DFT results

| crystal | symmetry | functional | remark | result |
|---|---|---|---|---|
| Ga4BPAs4 | Imm2 | r²SCAN | - | volume of the unit cell 405.9 Å³; number of atoms in the cell 20; volume per atom 20.29 Å³ |
| trigonal SnInPd3Ni | P3m1, #156 | GGA-PBEsol | - | unit cell volume (6 atoms) 94.68 Å³ |
| tetragonal SnAuRuEr | I-4m2, #119 | HSE | - | volume of the conventional unit cell (Z = 2) 152.3 Å³ |
| tetragonal AlGaAg2Se4 | I-42m, #121 | r²SCAN | - | volume of the conventional unit cell 395.3 Å³; number of formula units Z 2 |
| trigonal Al3Ni2Ru | P-3m1, #164 | DFT-LDA | - | volume of the unit cell (6 atoms) 71.81 Å³ |
| rhombohedral CdPb3S2Se2 | R3m, #160 | PET-OMAD-S (machine-learned potential) | - | unit-cell volume (hexagonal axes, Z = 3) 609.6 Å³ |
| trigonal Ga2MgH8 | P-3m1, #164 | rev-vdW-DF2 | - | unit cell volume (11 atoms) 137.8 Å³ |
| monoclinic vanadium tetrafluoride | P21/c, #14 | rVV10 | - | unit cell volume (10 atoms) 125.7 Å³ |
| elpasolite LuLiCs2Cl6 | - | GGA-PBEsol | - | volume of the unit cell (Z = 4) 1088 Å³ |
| NpPt | Cmcm | GGA-PBEsol | - | volume of the conventional unit cell (8 atoms) 170.4 Å³; volume per atom 21.30 Å³ |
| CaI2 | R-3m | PET-MAD-S 1.6+D3(BJ) (machine-learned potential) | - | volume of the unit cell (hexagonal axes) 360.8 Å³; number of formula units Z 3 |
| trigonal W3Se2Te4 | P3m1, #156 | optB88-vdW | - | volume of the conventional unit cell (9 atoms) 232.7 Å³ |
| Ca2AgGa | Fm-3m | GGA-PBE | - | unit cell volume (Z = 4) 404.5 Å³; volume per atom 25.28 Å³ |
| cubic barium stannate | - | GGA-PBEsol | - | volume of the unit cell 70.10 Å³; number of atoms in the cell 5 |
| Ba2O(SO4) | C2/m | r²SCAN | - | volume of the conventional unit cell 565.4 Å³; number of atoms in the cell 32 |
| monoclinic nickel pyrovanadate | C2/c, #15 | MACE-MPA-0 (machine-learned potential) | not the ground state | conventional cell volume (Z = 4) 599.0 Å³; volume per atom 13.61 Å³ |
| fcc chromium | - | r²SCAN | - | conventional cell volume (4 atoms) 46.10 Å³ |
| orthorhombic SiGe11 | C222, #21 | GGA-PBEsol | - | unit cell volume 544.9 Å³; number of atoms in the cell 24; volume per atom 22.71 Å³ |
| orthorhombic TaHf2GeO8 | Pmm2, #25 | GGA-PBEsol | - | unit cell volume 128.0 Å³; number of atoms in the cell 12; volume per atom 10.67 Å³ |
| cubic InAg2Mg | Fm-3m, #225 | GGA-PBEsol | - | volume of the unit cell (16 atoms) 292.9 Å³; volume per atom 18.31 Å³ |
| monoclinic GaCaI3 | C2/m, #12 | GGA-PBEsol | - | volume of the unit cell 780.0 Å³; number of atoms in the cell 20 |
| trigonal Al2AsSb | P3m1, #156 | r²SCAN | - | unit cell volume (4 atoms) 104.4 Å³ |
| Zr4TaC5 | I4/mmm | SevenNet-l3i5 (machine-learned potential) | - | cell volume V (20 atoms) 255.4 Å³ |
| Cs2ReF6 | P-3m1 | SevenNet-0+D3(BJ) (machine-learned potential) | - | unit-cell volume 171.8 Å³; number of formula units Z 1; volume per atom 19.08 Å³ |